DFT results

| Formula | Space group | Functional | Remark | Total magnetic moment [μB/formula unit] |
|---|---|---|---|---|
| Ag3BO3-I | R32, rhombohedral | DFT (PBE) | - | 0.00 |
| GaSiSe | R-3m, rhombohedral | r2SCAN+rVV10 | - | 0.00 |
| TmInF6 (thulium indium fluoride) | P-6, hexagonal | DFT (r2SCAN) | 4f moments left out | 0.00 |
| CrCl3 (chromium chloride) | Pm-3m, cubic | LAK | not the ground state | 3.01 |
| inverse Heusler Mn2FeGa | F-43m, cubic | DFT (LDA) | doubtful; another spin order may be lower | 1.18 |
| intermetallic Ni3Zn22 | C2/m, monoclinic | DFT (r2SCAN) | - | 0.00 |
| SrAlSbTe4 | P21/m, monoclinic | DFT (r2SCAN) | - | 0.00 |
| Ni5GaSe2 | I4/mmm | r2SCAN+rVV10 | - | 0.00 |
| RbAlW2O8 (rubidium aluminum tungsten oxide) | P-3m1, trigonal | DFT (r2SCAN) | - | 0.00 |
| MnBi2S2Te2 | R3m, rhombohedral | rev-vdW-DF2 | another spin order may be lower | 5.00 |
| intermetallic MnGa4 | Im-3m, cubic | LDA (VWN) | not the ground state | 0.45 |
| Pb2(BO3)F | P321, trigonal | r2SCAN+rVV10 | - | 0.00 |
| AuCoF6 (gold cobalt fluoride) | P-1, triclinic | rVV10 | other calculations of this phase find no net moment | 4.0 |
| Al5(SH)S7 | P1, triclinic | DFT (r2SCAN) | - | 0.00 |
| NiPdO2 (nickel palladium oxide) | R-3m, rhombohedral | DFT (r2SCAN) | the magnetic order is undecided | 1.0 |
| ZnSc3InGa4TiO15 | P21, monoclinic | DFT (r2SCAN) | - | 0.00 |
| NaMg15Hf15VB64 | P6/mmm, hexagonal | DFT (r2SCAN) | the magnetic order is undecided | 0.70 |
| rock-salt YN | Fm-3m, cubic | DFT (PBEsol) | - | 0.00 |
| LuTaO4 | I41/a | HSE06+D3 | - | 0.00 |
| Mg2SiO4 | Fd-3m, cubic | HSEsol | - | 0.00 |
| CuGaGeSiP4 | I-4, tetragonal | r2SCAN+rVV10 | - | 0.00 |
| Tl3BO3 | P63/m | r2SCAN+rVV10 | - | 0.00 |
| Cs2NaGaI6 (cesium sodium gallium iodide) | I4/m, tetragonal | r2SCAN+rVV10 | - | 0.00 |
| Ca4Al3CrSiBO14 | P1, triclinic | r2SCAN+U | the magnetic order is undecided | 2.00 |
| KDyS2 (potassium dysprosium sulfide) | R-3m, rhombohedral | vdW-DF3-opt2 | 4f moments left out | 0.00 |
| CsKCrI5 (cesium potassium chromium iodide) | P42mc, tetragonal | DFT (r2SCAN) | - | 3.00 |
| Mn2GeO4 | P212121, orthorhombic | DFT (r2SCAN) | - | 0.00 |
| hexagonal FeTe | P63/mmc | DFT (PBE) | other calculations of this phase find no net moment | 1.90 |
| KPtTl | F-43m | DFT (r2SCAN) | - | 0.00 |
| Y6CoO12 | R-3 | DFT (PBEsol) | another spin order may be lower | 2.99 |
| Pr2O3 (praseodymium oxide) | R-3c, rhombohedral | hybrid DFT (HSE06) | 4f moments left out | 0.00 |
| BaCuNiF6 (barium copper nickel fluoride) | C2, monoclinic | PBEsol+U | doubtful: the run may have ended in a false, metastable or unconverged electronic or spin state; another spin order may be lower | 2.00 |